{"compound": "η-carbide-type Ti4Cu2O", "system": "neutral Cu monovacancy (V_{Cu}), Cu-rich conditions", "method": "r²SCAN", "E_f [eV]": 1.34}
{"compound": "Ag5 Ba2 La1 S6", "space_group": "C2/m", "system": "Eu-on-La substitution (Eu_{La})", "method": "r2SCAN with HSE06 band edges", "number of unpaired electrons (q = 0)": 6, "number of unpaired electrons (q = -1)": 7}
{"compound": "La1 Mo1 N3", "space_group": "C2/c", "method": "r²SCAN", "average volume per atom [Å^3/atom]": 16.3}
{"compound": "Y2Pd4AlSi3", "space_group": "P-4m2", "method": "r²SCAN", "Vzz(Y) [×10²¹ V/m²]": 3.19, "asymmetry parameter of the electric field gradient at Y": 0.75, "Vzz(Al) [×10²¹ V/m²]": -1.63, "asymmetry parameter of the electric field gradient at Al": 0.00, "size of the Al NMR quadrupolar coupling CQ [MHz]": 5.77, "frequency of the uppermost Al NQR line [MHz]": 1.73}
{"compound": "Ca6 P1 S1 Sb2", "space_group": "P2_1/c", "method": "r2SCAN+rVV10", "average Ca Bader charge [e]": 1.39, "average Sb Bader charge [e]": -2.23, "average P Bader charge [e]": -2.20, "average S Bader charge [e]": -1.69}
{"compound": "Ga1 Si3 Y4", "space_group": "Cm", "method": "GGA-PBEsol", "Debye temperature from elastic constants [K]": 431.9}
{"compound": "CAl4Cl6O", "space_group": "R3m", "method": "r2SCAN+D3(BJ)", "remark": "doubtful", "hole effective mass (harmonic mean over directions) [m_e]": 1.517}
{"compound": "Be1 Mg1 O2", "space_group": "Pna2_1", "system": "H interstitial defect (H_{i}), growth conditions giving the lowest defect formation energy", "method": "r2SCAN with HSE06 band edges", "formation energy at the VBM for charge state +1 [eV]": -1.48, "formation energy at the VBM for charge state 0 [eV]": 3.79, "formation energy at the VBM for charge state -1 [eV]": 7.70}